## rhombohedral CaSeSrTe (space group R3m)
r2SCAN results
volume of the conventional unit cell (hexagonal axes): 379.5 Å³
number of formula units Z: 3